formula, symmetry, case, functional, remark, result
tetragonal LaY2SnC, "P4/mmm, tetragonal", -, r2SCAN, -, principal EFG component Vzz at the La site -32.7 ×10²¹ V/m²; asymmetry parameter η of the La EFG tensor 0.00; magnitude of the La quadrupole coupling constant 163 MHz; frequency of the uppermost La NQR line 34.9 MHz; principal EFG component Vzz at the Y site -24.8 ×10²¹ V/m²; asymmetry parameter η of the Y EFG tensor 0.02
tetragonal La2Ag2O2TeSe, "P4mm, tetragonal", at 300 K, r2SCAN, -, lattice thermal conductivity along the a axis within a single 100 nm grain 1.7 W/m·K; lattice thermal conductivity along the b axis within a single 100 nm grain 1.7 W/m·K; lattice thermal conductivity κL of an individual 100 nm crystallite along the c axis 0.41 W/m·K
tetragonal Sr11Ir4O24, "I4_1/a, tetragonal", -, r2SCAN, -, "root mean square atomic displacement (Sr, ∥ c, 298 K) 0.108 Å; 298 K rms displacement ⟨u_⊥c²⟩^(1/2) of strontium atoms 0.088 Å; root mean square atomic displacement (Ir, ∥ c, 298 K) 0.067 Å; 298 K rms displacement ⟨u_⊥c²⟩^(1/2) of iridium atoms 0.064 Å; root mean square atomic displacement (O, ∥ c, 298 K) 0.098 Å; 298 K rms displacement ⟨u_⊥c²⟩^(1/2) of oxygen atoms 0.101 Å"
AgAl2S3I, Cm, -, TASK, -, conduction-band effective mass 0.32 m0
tetragonal SrCu2O4, "I4_1/a, tetragonal", -, r2SCAN+SOC, "The undoped crystal's own electrons and holes change the coefficient by 10 μV/K or more up to 10¹⁸ per cm³ at 600 K and up to 10¹⁹ at 900 K, and the second set's often at heavier doping and lower temperature too. Those values, of which some even have their sign reversed, hang on the gap, and on giving electrons and holes the same relaxation time. r2SCAN usually makes a gap too narrow. HSE06 gives these bands a gap of 2.30 eV; The holes are so heavy that they may hop rather than move in bands, which the calculation assumes", intrinsic σ/τ at 600 K 0.00084 ×10¹⁸ per Ω m s; intrinsic σ/τ at 900 K 0.031 ×10¹⁸ per Ω m s
rhombohedral Sc2Zn3O6, "R3m, rhombohedral", "neutral V(Zn) defect (site 3 of 3), 44-atom cell", HSE06, -, calculated maximum bandgap in the neighbourhood of the Fermi energy 2.923 eV; calculated E_LUMO − E_HOMO 0.000 eV; total magnetization of the cell 2 μB; highest spin moment of any atom 0.462 μB
cubic Laves phase TiCo2, -, -, r2SCAN, -, √⟨u²⟩ per Cartesian component for Ti at 298 K 0.089 Å; √⟨u²⟩ per Cartesian component for Co at 298 K 0.071 Å
rhombohedral Tl6CoCl8, "R-3m, rhombohedral", -, r2SCAN+U+rVV10, -, m*_DOS (electrons) 12 m0; effective conduction band density of states (300 K) 1e+21 cm^-3; energy separation to the next conduction band of the same spin 0.02 eV; energy separation to the opposite-spin conduction band minimum 0.11 eV; hole effective mass 0.75 m0; valence band DOS mass 0.73 m0
tetragonal silver gallium selenide, "P-4m2, tetragonal", -, r2SCAN+rVV10 and r2SCAN, -, band center of the strongest IR absorption 223 1/cm; integrated intensity of the strongest infrared absorption band 426 km/mol; total infrared intensity 652 km/mol; highest LO frequency of the IR-active modes 285 1/cm
orthorhombic Sr3LaFe2O8, "Amm2, orthorhombic", -, r2SCAN+U, -, average net Bader charge per Sr atom 1.59 e; average net Bader charge per La atom 2.11 e; average net Bader charge per Fe atom 1.92 e; average net Bader charge per O atom -1.34 e
monoclinic Mn3Sb(PO4)4, "Cm, monoclinic", -, r2SCAN+U, -, closest P–O contact distance 1.50 Å; closest Mn–O contact distance 1.87 Å; closest Sb–O contact distance 1.95 Å
cubic Sr3PbN, "Pm-3m, cubic", -, r2SCAN, -, maximum atomic magnetic moment μ_max 0.24 μB; magnetization 0.04 T; magnitude of the spin polarization at the Fermi level 44 %; energetic preference for ferromagnetism over the lowest-lying alternative ordering 7 meV per magnetic atom
hexagonal LiCr2Re2F15, "P6_322, hexagonal", -, r2SCAN+U, -, shear modulus μ 25 GPa; E 59 GPa
RbCe2Cl6, C2/c, -, r2SCAN+U shifted to the HSE06 gap, -, 589 nm refractive index for polarization 26° off the c-axis 1.68; refractive index at 589 nm in a direction 25° from the b axis 1.66; principal refractive index at 589 nm (5° from a) 1.69
tetragonal BaGdO, "I4/mmm, tetragonal", -, r2SCAN, -, atomic volume 35.8 Å^3/atom
(100)-oriented tetragonal Ir2NiO6 surface, "P4_2/mnm, tetragonal", 8.9 Å film, PBEsol+DMFT, -, calculated Eg 0.00 eV